Task: estimate the r²SCAN result for AgZn2Ga4 (P1).
Answer: resistivity times mean free path along worst axis 19.9 ×10⁻¹⁶ Ω m²

Q: What does r²SCAN give for Zr3Co2Zn9 (Immm, No. 71)?
A: The resistivity times mean free path along worst axis is 27.8 ×10⁻¹⁶ Ω m² and the spin polarisation of current is 37 %.

Task: estimate the r²SCAN result for PdCuAuGa (Pmmm).
Answer: resistivity times mean free path along worst axis 9.88 ×10⁻¹⁶ Ω m²

Q: What does r²SCAN give for Mn3C2 (Pnma, No. 62)?
A: The resistivity times mean free path along worst axis is 62.2 ×10⁻¹⁶ Ω m².

Task: estimate the r²SCAN result for ordered YIn0.25Ga0.75 (Pmm2, No. 25).
Answer: resistivity times mean free path along worst axis 40.1 ×10⁻¹⁶ Ω m² and spin polarisation of current 33 %

Q: What does r²SCAN give for Sr2Rh2ZnGa (Ibam, No. 72)?
A: The resistivity times mean free path along worst axis is 59.4 ×10⁻¹⁶ Ω m².

Q: What does r²SCAN give for CaRh3Si7 (R-3c, No. 167)?
A: The resistivity times mean free path along worst axis is 42.9 ×10⁻¹⁶ Ω m².

Task: estimate the r²SCAN result for CaY2ScS4 (P2/m, No. 10).
Answer: resistivity times mean free path along worst axis 16.2 ×10⁻¹⁶ Ω m²

Task: estimate the r²SCAN+rVV10 result for Ba2SrSnN (P4/mmm, No. 123).
Answer: resistivity times mean free path along worst axis 28.6 ×10⁻¹⁶ Ω m² and spin polarisation of current -63 %

Q: What does r²SCAN give for Ba4SrAl6 (P-6m2, No. 187)?
A: The resistivity times mean free path along worst axis is 30.9 ×10⁻¹⁶ Ω m².

Q: What does r²SCAN give for ordered MnCo2Ga0.5Al0.5 (P4/mmm, No. 123)?
A: The resistivity times mean free path along worst axis is 19.5 ×10⁻¹⁶ Ω m² and the spin polarisation of current is 42 %.

Q: What does r²SCAN+rVV10 give for MgSb3 (Pmm2)?
A: The resistivity times mean free path along worst axis is 57.7 ×10⁻¹⁶ Ω m².